{"formula": "MnNiSi2", "sg": "No. 4", "xc": "r2SCAN meta-GGA", "net magnetic moment [μB/formula unit]": 0.00}
{"formula": "Th2HfTaSb2", "sg": "No. 71", "xc": "r2SCAN meta-GGA", "net magnetic moment [μB/formula unit]": 0.00}